Computed values

1. Ca5Ge2N6 [C2/c]: HSE06 unit cell volume 783.1 Å³, number of atoms in the cell 52
2. full-Heusler Co2FeSi: rev-vdW-DF2 volume of the conventional unit cell 175.0 Å³, number of atoms in the cell 16, volume per atom 10.94 Å³
3. Ga2 Mo1 O6 [P42/mnm, #136]: r2SCAN unit cell volume 185.8 Å³, number of formula units Z 2, volume per atom 10.32 Å³
4. Au4 Sc1 [I4/m, #87]: BLYP conventional cell volume 194.2 Å³, number of atoms in the cell 10
5. Cs4 O12 Pa3 U1 [Im-3m, #229]: r2SCAN unit-cell volume 690.4 Å³, number of atoms in the cell 40, volume per atom 17.26 Å³
6. Cd1 O4 Zn3 [P3m1, #156]: PBEsol volume of the unit cell 102.2 Å³, number of formula units Z 1
7. Nb6 Pt1 W1 [I4/mmm, #139]: MACE-MPA-0 (machine-learned potential) unit cell volume 280.6 Å³, number of formula units Z 2, volume per atom 17.54 Å³
8. Ba3 O9 Sn1 Ti2 [Cmmm, #65]: PBE unit cell volume 407.2 Å³, number of atoms in the cell 30
9. Ca1 Cu2 P2 [P4/nmm, #129]: r2SCAN unit cell volume 157.1 Å³, number of atoms in the cell 10, volume per atom 15.71 Å³
10. α-germanium monotelluride: PBEsol unit cell volume (hexagonal axes, 6 atoms) 156.2 Å³
11. S5 V1 Zn4 [P1, #1]: r2SCAN unit cell volume (10 atoms) 199.9 Å³
12. In1 Sb1 Se1 [Pnma, #62]: r2SCAN+rVV10 unit-cell volume 354.0 Å³, number of formula units Z 4, volume per atom 29.50 Å³
13. lithium perrhenate [I41/a, #88]: r2SCANh unit cell volume (24 atoms) 307.0 Å³
14. Be1 O5 Sm2 Sr1 [I4/mcm, #140]: r2SCAN unit cell volume (36 atoms) 446.0 Å³
15. La3 Nb1 O7 [Cmcm, #63]: B3LYP unit cell volume (44 atoms) 678.8 Å³
16. Ag1 Ga1 La2 [Fm-3m, #225]: r2SCAN unit cell volume 440.9 Å³, number of formula units Z 4, volume per atom 27.56 Å³
17. Hf1 Sn1 Ti1 [I4mm, #107]: LDA unit cell volume 114.2 Å³, number of formula units Z 2, volume per atom 19.03 Å³
18. magnesium orthosilicate [Imma, #74]: HSE06 unit cell volume 1337 Å³, number of atoms in the cell 140
19. LiPtAsO5 [C2/c]: r2SCAN conventional cell volume 705.9 Å³, number of formula units Z 8
20. Ba1 N1 O2 Ta1 [Imma, #74]: MACE-MPA-0 (machine-learned potential) unit-cell volume 285.4 Å³, number of atoms in the cell 20, volume per atom 14.27 Å³
21. bismuth indate [Pnma, #62]: SevenNet-l3i5 (machine-learned potential) conventional cell volume 283.9 Å³, number of atoms in the cell 20, volume per atom 14.20 Å³
22. Ga1 O3 Sc1 [R32, #155]: MACE-MPA-0+D3(BJ) (machine-learned potential) unit-cell volume (hexagonal axes, Z = 6) 323.5 Å³
23. Co1 Ni2 W1 [I4/mmm, #139]: PBEsol unit cell volume 91.15 Å³, number of atoms in the cell 8
24. Rh3 Ta1 [P63/mmc, #194]: MACE-MPA-0 (machine-learned potential) unit-cell volume (Z = 2) 118.1 Å³
25. Ba2 O3 Sr1 [Cmcm, #63]: HSE06 unit-cell volume 461.7 Å³, number of formula units Z 4
26. ordered Al0.5Ga0.5As0.5Sb0.5 [Pm, #6]: PET-MAD-S 1.6 (machine-learned potential) volume of the conventional unit cell (8 atoms) 207.9 Å³
27. Mn4Fe(OH)10F9·2H2O [P1]: r2SCAN+rVV10 unit cell volume (Z = 1) 388.0 Å³, volume per atom 9.700 Å³
28. Ta1 Zn8 Zr3 [R3m, #160]: r2SCAN unit cell volume (hexagonal axes) 576.7 Å³, number of atoms in the cell 36, volume per atom 16.02 Å³
29. Fe5 Li4 O24 P6 [P-1, #2]: r2SCAN+U unit cell volume (78 atoms) 897.0 Å³
30. N4 O4 Ta3 V1 [Cm, #8]: PBEsol unit cell volume 308.9 Å³, number of atoms in the cell 24, volume per atom 12.87 Å³
31. ordered CuBSe1.5S0.5 [C2, #5]: r2SCAN unit cell volume 258.2 Å³, number of atoms in the cell 16
32. Al2SeS [Pmn21]: SevenNet-0 (machine-learned potential) unit-cell volume 200.4 Å³, number of formula units Z 2, volume per atom 25.04 Å³